Simulation summary

LDA run on orthorhombic NiIr3Co4 [C222, orthorhombic] (remark: another spin order may be lower) finished: net moment per formula unit = 5.11 μB
r2SCAN run on rhombohedral Mg5Zn3Se16 [R-3, rhombohedral] finished: net moment per formula unit = 0.00 μB
r2SCAN run on K3ZrBBr10 [R3c] finished: net moment = 0.00 μB/formula unit
LDA run on L12 FeNi3 [Pm-3m, cubic] finished: net magnetic moment = 4.75 μB/formula unit
HSE06 run on MgMn8Si10O30 [P1] (remark: the magnetic order is undecided) finished: net magnetic moment = 0.00 μB per formula unit
PBEsol+SOC run on trigonal HfV2SSe5 [P3m1, trigonal] (remark: another spin order may be lower) finished: magnetic moment = 2.04 μB/formula unit
HSE06+D3 run on orthorhombic KCdGaAs2 [Pnma, orthorhombic] finished: total magnetic moment per formula unit = 0.00 μB
TM run on rhombohedral Ni4Sn [R-3m, rhombohedral] (remark: another spin order may be lower) finished: magnetic moment per formula unit = 1.88 μB
revPBE run on cubic Y2MnSe4 [Fd-3m, cubic] (remark: other calculations of this phase find no net moment) finished: magnetic moment = 5.00 μB/formula unit
vdW-DF2 run on tetragonal MnRh2Cd4 [P4/mmm, tetragonal] finished: net moment per formula unit = 0.00 μB
r2SCAN run on rhombohedral Na6Fe(SO4)(OH)6 [R3, rhombohedral] (remark: the magnetic order is undecided) finished: total magnetic moment = 4.00 μB per formula unit
r2SCAN+rVV10 run on orthorhombic Si4AsTe5 [Immm, orthorhombic] finished: total spin moment = 0.00 μB/formula unit
PBEsol run on tetragonal CoAg2Cu2 [I4/mmm, tetragonal] (remark: another spin order may be lower) finished: magnetic moment = 1.48 μB per formula unit
PBE run on hexagonal ScV6Sn6 [P6/mmm, hexagonal] finished: net magnetic moment = 0.00 μB/formula unit
r2SCAN+U run on monoclinic NiSi2O5 [P2/c, monoclinic] finished: total magnetic moment = 0.00 μB per formula unit
r2SCAN run on tetragonal NaAlS2 [I-42d, tetragonal] finished: magnetic moment = 0.00 μB/formula unit
r2SCAN+U+rVV10 run on columbite-type NiV2O6 [Pbcn] (remark: the magnetic order is undecided) finished: net magnetic moment = 2.00 μB/formula unit
r2SCAN run on orthorhombic LiSrSb [Pnma, orthorhombic] finished: magnetic moment per formula unit = 0.00 μB
PBEsol run on monoclinic TiHf2NbO8 [C2/m, monoclinic] (remark: another spin order may be lower) finished: net magnetic moment = 0.94 μB per formula unit
HSE06 run on rhombohedral CsEr6CI12 [R-3, rhombohedral] (remark: 4f moments left out) finished: net moment per formula unit = 0.00 μB
LDA run on orthorhombic V2Se3Te [Pmn21, orthorhombic] (remark: another spin order may be lower) finished: total spin moment per formula unit = 1.57 μB
PBE+U run on CoFe2CrO6 [C2/m] (remark: another spin order may be lower) finished: magnetic moment per formula unit = 1.0 μB
r2SCANh run on BaHgSnP2 [Cc] finished: net magnetic moment = 0.00 μB/formula unit
r2SCAN run on tetragonal ScMn2Co2Ni2Sb3 [I-4m2, tetragonal] (remark: the magnetic order is undecided) finished: net magnetic moment = 10.22 μB per formula unit
r2SCAN run on monoclinic HoRuSi2 [P21/m, monoclinic] (remark: 4f moments left out) finished: net magnetic moment = 0.00 μB/formula unit
r2SCAN run on trigonal Li2CeP2 [P-3m1, trigonal] finished: total magnetic moment = 0.00 μB per formula unit
PBEsol run on cubic CaYPtZn [F-43m, cubic] finished: net magnetic moment per formula unit = 0.00 μB
PBE run on MgNiMn2F8 [P2] finished: net magnetic moment per formula unit = 8.00 μB
r2SCAN run on hexagonal Sr3Cu8Sn4 [P63mc, hexagonal] finished: net moment = 0.00 μB per formula unit
MS-PBEl run on RuFeNi4 [Pmmm] (remark: another spin order may be lower) finished: magnetic moment per formula unit = 4.6 μB
r2SCAN run on tetragonal Co2Rh [I4/mmm, tetragonal] finished: net moment = 5.07 μB/formula unit
r2SCAN run on CaNiSi2 [Cmcm] finished: total spin moment = 0.00 μB per formula unit